Formula  Symmetry  Functional  Result
Co2NiAl3  C2/m  BEEF-vdW  unit-cell volume (Z = 2) 147.0 Å³; volume per atom 12.25 Å³
BeCrN2 (beryllium chromium nitride)  R3m, no. 160  r²SCAN  unit-cell volume (hexagonal axes) 90.84 Å³; number of atoms in the cell 12; volume per atom 7.570 Å³
bcc SF6  Im-3m  PBEsol+D3(BJ)  unit-cell volume (14 atoms) 168.9 Å³; volume per atom 12.07 Å³
Fe5Co4Ni  R-3m  EAM (force field)  unit-cell volume (hexagonal axes) 342.1 Å³; number of atoms in the cell 30
Ga2Al2As3Sb  Pmm2  GFN1-xTB (tight binding)  unit-cell volume 190.5 Å³; number of atoms in the cell 8
actinium(III) iodide  P-6, no. 174  r²SCAN+rVV10  unit-cell volume 1322 Å³; number of formula units Z 7
In4NAs3  Pmm2, no. 25  PBEsol  unit-cell volume 194.9 Å³; number of formula units Z 1
ZrPtS4 (zirconium platinum sulfide)  P2/m, no. 10  PBE+D3(BJ)  unit-cell volume (6 atoms) 118.1 Å³; volume per atom 19.68 Å³
Sr3Si6N2O12  P-3, no. 147  r²SCAN  unit-cell volume 294.8 Å³; number of atoms in the cell 23
Pb2GeSn  P3m1, no. 156  revPBE  unit-cell volume 307.0 Å³; number of atoms in the cell 8; volume per atom 38.38 Å³
Ba2AgNiSb2 (barium silver nickel antimonide)  P-6m2, no. 187  MACE-MPA-0 (machine-learned potential)  unit-cell volume 180.2 Å³; number of formula units Z 1
delafossite ScCuO2  R-3m, no. 166  CHGNet 0.3.0 (machine-learned potential)  unit-cell volume (hexagonal axes) 156.4 Å³; number of atoms in the cell 12
InBiSe (indium bismuth selenide)  P21/m, no. 11  r²SCAN+rVV10  unit-cell volume (6 atoms) 197.4 Å³; volume per atom 32.91 Å³
sodium hydroselenide  P21/m, no. 11  r²SCAN  unit-cell volume 116.0 Å³; number of formula units Z 2
CdZnO2 (cadmium zinc oxide)  P3m1, no. 156  r²SCAN+D3(BJ)-ATM  unit-cell volume 55.24 Å³; number of formula units Z 1; volume per atom 13.81 Å³
KLi3TiS4 (potassium lithium titanium sulfide)  P-43m, no. 215  r²SCAN+rVV10  unit-cell volume (Z = 1) 224.6 Å³